According to r²SCAN+U+rVV10, CuTlSbBr6 in C2, #5 has a nearest neighbours (Cu–Br) of 2.44 Å, a nearest neighbours (Sb–Br) of 2.68 Å and a nearest neighbours (Tl–Br) of 3.18 Å. According to DFT (r2SCAN), Mg4Ba3 in I4/mmm, #139 has a nearest neighbours (Mg–Mg) of 3.16 Å and a nearest neighbours (Ba–Mg) of 3.82 Å. At the r²SCAN+rVV10 level, C28H28Br2Cd2N4O10 in P-1, #2 shows a nearest neighbours (H–O) of 0.98 Å, a nearest neighbours (H–C) of 1.08 Å, a nearest neighbours (C–O) of 1.25 Å, a nearest neighbours (N–C) of 1.33 Å, a nearest neighbours (C–C) of 1.36 Å and a nearest neighbours (C–Br) of 1.91 Å. At the DFT (r2SCAN) level, Ga2RhLa in Cmcm, #63 shows a nearest neighbours (Rh–Ga) of 2.61 Å and a nearest neighbours (La–Rh) of 2.80 Å. According to DFT (r2SCAN), Be2ZnBaO4 in P-62c, #190 has a nearest neighbours (Be–O) of 1.62 Å, a nearest neighbours (Zn–O) of 1.87 Å and a nearest neighbours (Ba–O) of 2.77 Å. According to DFT (r2SCAN), AgMgLa in P-62m, #189 has a nearest neighbours (Mg–Ag) of 2.86 Å and a nearest neighbours (La–Ag) of 3.22 Å. According to r²SCAN+rVV10, K3SiPo3 in C2/m, #12 has a nearest neighbours (Si–Si) of 2.39 Å, a nearest neighbours (Si–Po) of 2.62 Å and a nearest neighbours (K–Po) of 3.50 Å. At the DFT (r2SCAN) level, CoGaAl2 in Cmcm shows a nearest neighbours (Co–Al) of 2.43 Å and a nearest neighbours (Co–Ga) of 2.48 Å.